Simulation summary

With PBEsol, we obtain for InAlGa2As4 (Cm, no. 8) a volume of the unit cell of 383.9 Å³ and a number of formula units Z of 2.
With r2SCAN, we obtain for MgNi3P2 (Amm2, no. 38) a cell volume V of 158.8 Å³ and a number of formula units Z of 2.
Calculations on Se (C2221) with rev-vdW-DF2 yield a cell volume V of 226.9 Å³ and a number of atoms in the cell of 8.
Calculations on Ag2BiAlSe4 (C2/m) with PBEsol yield a volume of the conventional unit cell of 344.6 Å³ and a number of formula units Z of 2.